First-principles data

tetragonal CsBrCl (space group I4/mmm, no. 139) by r²SCAN+rVV10 shifted to the HSE06 gap -> refractive index at long wavelengths 1.93, electronic permittivity 3.71, refractive index at 589 nm 2.10, birefringence at long wavelengths 0.879, birefringence at 589 nm 1.245, onset of direct absorption at 1 per μm 3.30 eV
LiSrLa3MnO8 (space group Amm2) by r²SCAN+U -> field gradient Vzz (Li) 0.071 ×10²¹ V/m², field gradient's asymmetry (Li) 0.51, quadrupole coupling size (Li) 0.069 MHz, highest NQR line (Li) 0.036 MHz, field gradient Vzz (Sr) -1.11 ×10²¹ V/m², field gradient's asymmetry (Sr) 0.85
orthorhombic SnBeAsP (space group I2₁2₁2₁, no. 24), oxygen-for-phosphorus substitution by r²SCAN with HSE06 band edges (remark: further charges may be stable) -> transition level above valence band (+1/-1) 0.15 eV, transition level below conduction band (+1/-1) 1.22 eV, transition level above valence band (-1/-2) 1.21 eV, transition level below conduction band (-1/-2) 0.17 eV
Ba3PtS2 (space group Immm) by r²SCAN+rVV10 -> mean on site force constant (Ba) 67 N/m, mean on site force constant (Pt) 43 N/m, mean on site force constant (S) 62 N/m
orthorhombic Cs₃HSe (space group Pmmn, no. 59) by r²SCAN+rVV10 shifted to the HSE06 gap -> refractive index at long wavelengths 1.95, electronic permittivity 3.81, refractive index at 589 nm 2.06, birefringence at long wavelengths 0.046, birefringence at 589 nm 0.071, Abbe number 11
trigonal RuBi₂Ba₃O₉ (space group P3̄c1, no. 165) by r2SCAN -> states at the Fermi level 0.13 per eV per atom
orthorhombic Ca(SCN)₂·2H₂O (space group Pnma, no. 62), free holes by HSE06 + spin-orbit coupling -> highest power factor over relaxation time (300 K) 21 ×10¹⁰ W/(m K² s), highest power factor over relaxation time (600 K) 37 ×10¹⁰ W/(m K² s), highest power factor over relaxation time (900 K) 47 ×10¹⁰ W/(m K² s)
LiAgIn2I4 (space group P2/m) by r²SCAN+rVV10 -> volume 33.5 Å³/atom
tetragonal Au₄Nb (space group I4/m, no. 87), -0.8% [001] uniaxial strain by PET-OMat-S (machine-learned potential) -> lowest optical phonon at the zone centre (negative if imaginary) 68.85 cm⁻¹
orthorhombic molybdenum diphosphide (space group Cmc2₁, no. 36), -1% [100] uniaxial strain by PBEsol -> density of states within about 0.2 eV of the Fermi level 0.161 states/eV per atom, energy relative to the unstrained cell 1.262 meV/atom, uniaxial stress, positive in tension -2.867 GPa
tetragonal Pt₅FeV₄ (space group P4/mmm, no. 123) by r2SCAN -> largest spin moment within a sphere 3.26 μB
tetragonal Ag₃Pd₁₂Cr (space group P4/mmm, no. 123) by r2SCAN -> net magnetic moment 0.00 μB/atom
orthorhombic Ag₂BaGeSe₄ (space group I222, no. 23) by r²SCAN+rVV10 and r²SCAN -> largest shear thickness coupling k2 0.4 %, largest clamped film e31f 0.13 C/m², largest harvesting figure 0.1 GPa
monoclinic VB₃ (001) surface (space group C2/m, no. 12), terminated by B over B by r2SCAN -> work function 5.47 eV
Sr2CN2F2 (space group P-3m1), -1% uniaxial strain along [1-100] by SevenNet-l3i5 (machine-learned potential) -> lowest optical phonon at the zone centre (negative if imaginary) 72.47 cm⁻¹
monoclinic WZn₂O₄ (space group C2/c, no. 15), rhenium-for-tungsten substitution by r²SCAN with HSE06 band edges -> transition level above valence band (-2/-3) 1.57 eV
orthorhombic AuAgY₃ (space group Cmcm, no. 63) by r2SCAN -> states at the Fermi level 0.54 per eV per atom
tetragonal GaNi₂Hf₂Sb (space group I4̄2d, no. 122), mobile electrons by HSE06 + spin-orbit coupling -> Seebeck coefficient at 900 K (doping 1e+18 per cm³) -158 μV/K, Seebeck coefficient at 900 K (doping 1e+19 per cm³) -304 μV/K, Seebeck coefficient at 900 K (doping 1e+20 per cm³) -268 μV/K, Seebeck coefficient at 900 K (doping 1e+21 per cm³) -106 μV/K
hexagonal PaSiB (space group P6̄m2, no. 187) by r2SCAN -> interband ε2 (0.5 eV) 48, interband ε2 (0.75 eV) 60, interband ε2 (1 eV) 51, interband ε2 (1.25 eV) 44, interband ε2 (1.5 eV) 27, interband ε2 (2 eV) 16
monoclinic TlCsF₂ (001) surface (space group C2/m, no. 12), slab thickness = 10.8 Å by PBEsol -> surface electron affinity 1.86 eV
rhombohedral Ga₃InP₃As (space group R3m, no. 160), biaxial ε_∥ = -1.5%, (0001) plane by PBEsol -> volume 21.5 Å³/atom
hexagonal Mn₂Hf (space group P6₃/mmc, no. 194) by r²SCAN + spin-orbit coupling -> magnetic anisotropy constant 1.09 MJ/m³, magnetic anisotropy energy 0.16 meV per magnetic atom
monoclinic MgSr₂F₆ (space group P2₁/c, no. 14) by r2SCAN -> bulk modulus 44 GPa
W2RhCu (space group I4/mmm) by MACE-MPA-0 (machine-learned potential) -> lowest optical phonon at the zone centre (negative if imaginary) 101.4 cm⁻¹